| Formula | Symmetry | Functional | Mean distance from the Li site to its 6 nearest neighbours [Å] |
|---|---|---|---|
| K2LiTlI4 | P2/m | r2SCAN | 3.238 |